r2SCAN+rVV10 with HSE06 band edges predicts that Fm-3m NbN(100) on P-4m2 HgCdTe2(001) [zincblende (100)] (remark: this method failed a lab check: a barrier's change between two metals on one substrate) has an Ec − EF at the interface of -0.415 eV and an EF − Ev at the interface of 0.847 eV.
r2SCAN with HSE06 band edges gives the point defect Sr_{Ba} in palmierite-type barium phosphate (3a (0, 0, 0), allowed μi giving the lowest defect ΔHf) (remark: further charges may be stable) an E_form (EF at midgap) of 0.03 eV.
DFT (r2SCAN) gives sodium hafnium oxide (Na6Hf2O7) (P-1) a binding energy per atom relative to free atoms (SOC included) of 5.10 eV per atom.
r2SCAN with HSE06 band edges predicts that the point defect Ni_{Al} in calcium aluminum phosphide (Ca3Al2P4) (C2/c) has an emission bandwidth at 300 K for hole capture by a center of charge -2 of 0.29 eV.
DFT (r2SCAN) gives half-Heusler PbAuDy an enthalpy of formation of -0.83 eV per atom.
DFT-PBEsol gives PuIr3B2 (P6/mmm) an enthalpy of formation of -0.60 eV per atom.
DFT (r2SCAN) gives C migration by the vacancy mechanism in In2O3 (Ia-3) (bixbyite, on O's site, paired with a vacancy of O, charge 0) (remark: r2SCAN's barrier changed by -0.36 eV from the smaller supercell to the larger, so it may not be converged in the cell's size) an energy barrier for migration in at least the [1 1 1] direction of 1.94 eV and a highest saddle-point energy for solute jumps of 1.89 eV.
DFT (r2SCAN) predicts that NaBa4CuO10C2 (I-42m) has an energy separation ΔE to the next valence band of 0.23 eV.
r2SCAN shifted to the HSE06 gap gives yttrium platinum fluoride (YPtF7) (P21/c) a direct-transition absorption onset at α = 1 × 10⁴ cm⁻¹ of 4.81 eV, a calculated absorption onset energy minus bandgap of 0.17 eV, a direct-transition absorption onset at α = 10 × 10⁴ cm⁻¹ of 7.03 eV, an α at 589 nm (direct transitions only) of 0.00 per μm and an ideal solar cell efficiency η (thickness L = 0.5 μm, direct absorption) of 0.0 %.
r2SCAN+U predicts that Rb3CoNO3Cl4 (Pnma) has a 3p orbital population per Cl atom (occupied states) of 5.7, a centre of gravity of the occupied Cl 3p states with respect to the top of the valence band of -1.71 eV, a 2p orbital population per O atom (occupied states) of 4.5 and a centre of gravity of the occupied O 2p states with respect to the top of the valence band of -2.97 eV.
r2SCAN + SOC predicts that electron transport in ytterbium indium selenide (YbIn2Se4) (Cccm) (remark: The undoped crystal's own electrons and holes change the coefficient by 10 μV/K or more up to 10²⁰ per cm³ at 300 K, up to 10²¹ at 600 K and up to 10²¹ at 900 K, and the second set's often at heavier doping and lower temperature too. Those values hang on the overlap, and on giving electrons and holes the same relaxation time. r2SCAN can close a real gap. HSE06 gives these bands a gap of 0.88 eV) has a maximum power factor divided by relaxation time at 300 K of 17 ×10¹⁰ W/(m K² s), a maximum power factor divided by relaxation time at 600 K of 20 ×10¹⁰ W/(m K² s) and a maximum power factor divided by relaxation time at 900 K of 24 ×10¹⁰ W/(m K² s).
r2SCAN+U gives yttrium cobalt vanadium oxide (Y6CoV5O24) (F222) a shear modulus μ of 51 GPa and a modulus of elasticity of 137 GPa.
DFT (r2SCAN) predicts that V6FeSn (Pm-3) (remark: With all its spins parallel, the crystal lies 6.2 meV per spin above this order in r2SCAN, which is far less than in the model. So its spins don't follow the model, and none of these values can be relied on) has an avg. spin mag. moment per V integration sphere of 0.50 Bohr magnetons and an avg. spin mag. moment per Fe integration sphere of 2.27 Bohr magnetons.
r2SCAN+rVV10 gives intermetallic CsRbPbSn (C2/c) a density of 4.92 g/cc, a formation energy with respect to competing phases of 26 meV per atom and a cohesive energy (E_coh) of 2.42 eV per atom.
DFT (r2SCAN) predicts that calcium cobalt germanide (CaCoGe2) (Cmcm) (remark: metallic, and in good metals electrons carry most of the heat) has a Pugh's ratio B/G of 2.85, a P-wave velocity VP of 4.85 km/s, a transverse speed of sound of 2.37 km/s, an average speed of sound of 2.66 km/s, a TD of 302 K and a minimum lattice thermal conductivity of 0.77 W m-1 K-1.
r2SCAN with HSE06 band edges gives the point defect V_{Sc} in monoclinic wolframite scandium niobate (in the growth environment that most promotes this defect) (remark: further charges may be stable) a formation energy E_f of the defect with charge +2 for a Fermi level at the top of the valence band of 2.41 eV, a formation energy E_f of the defect with charge +1 for a Fermi level at the top of the valence band of 3.98 eV, a formation energy E_f of the defect with charge 0 for a Fermi level at the top of the valence band of 5.73 eV, a formation energy E_f of the defect with charge -1 for a Fermi level at the top of the valence band of 7.67 eV and a formation energy E_f of the defect with charge -3 for a Fermi level at the top of the valence band of 10.37 eV.
DFT (r2SCAN) predicts that the dilute limit of Si doping in intermetallic Co2FeAl (Fm-3m) (remark: it replaces Al) has a ΔH_sol at saturation of -0.08 eV and a solute misfit volume of -1.6 Å³ per solute atom.
Experiment gives NaSb (P21/c) a band gap of 0.82 eV. DFT-PBEsol gives NaSb (P21/c) a calculated Eg^dir of 0.60 eV.
DFT (r2SCAN) gives ZrPd6Pt2 (C2/m) a Fermi-level DOS projected onto Zr 4d orbitals (per eV per Zr atom) of 0.20, a Fermi-level DOS projected onto Pd 4d orbitals (per eV per Pd atom) of 0.92 and a Fermi-level DOS projected onto Pt 5d orbitals (per eV per Pt atom) of 0.91.
HSE06 + SOC gives electron transport in MgB2C2 (Pnnm) a maximum PF/τ at 300 K with a Seebeck coefficient of at least 100 μV/K in magnitude of 17 ×10¹⁰ W/(m K² s).
DFT (r2SCAN) gives intermetallic Ta2W3 (I4/mmm) an enthalpy of formation of -0.08 eV per atom.
PET-OMat-S (machine-learned potential) predicts that RuFe2YLa2Si6 (C2/m) has an average volume per atom of 18.1 Å3/atom.
DFT (r2SCAN) gives intermetallic FePdPt2 (P4/mmm) a volume magnetization μ0M of 0.83 T and a spin polarisation P(EF) of -38 %.
r2SCAN+D4 predicts that bismuth oxyiodate (BiO(IO3)) (Pca21) has a density of 7.47 g/cc and a formation energy with respect to competing phases of -41 meV per atom.
r2SCAN+rVV10 predicts that α-B6O(0001) grown on rhombohedral Al2O3(01-12) has a work of interfacial separation of 2.33 J/m^2, a d_min (film–substrate) of 1.46 Å and a dipole-induced potential shift at the interface of 2.36 eV.
r2SCAN+rVV10 gives half-Heusler TmNiSb(100) grown on cubic FeSi(100), coincidence cell 2 a work of interfacial separation of 3.42 J/m^2, a d_min (film–substrate) of 2.20 Å and a dipole-induced potential shift at the interface of -0.836 eV.
DFT (r2SCAN) gives Ba2Zr3Ir7Pt2Al5 (P4mm) an enthalpy of formation of -0.95 eV per atom.
r2SCAN+rVV10 gives Cmcm TiSi2(010) on F-43m GaP(100), fit 2 a d_min (film–substrate) of 2.34 Å and a dipole-induced potential shift at the interface of -2.39 eV.
DFT (r2SCAN) gives intermetallic Sr2Zn2Sn3 (Cmcm) a Fermi-level DOS including spin-orbit effects of 0.28 per eV per atom.
DFT (r2SCAN) predicts that erbium tin carbide (Er2SnC) (P63/mmc) has an incompressibility of 90 GPa.
r2SCAN+U shifted to the HSE06 gap predicts that calcium cobalt osmium oxide (CaCoOsO6) (P312) has a calculated absorption onset energy minus bandgap of 0.06 eV, a direct-transition absorption onset at α = 10 × 10⁴ cm⁻¹ of 2.16 eV, an α at 589 nm (direct transitions only) of 4.3 per μm and an ideal solar cell efficiency η (thickness L = 0.5 μm, direct absorption) of 28.5 %.
hybrid DFT (HSE06) predicts that C4N4Te (P212121) has a calculated Eg of 2.25 eV.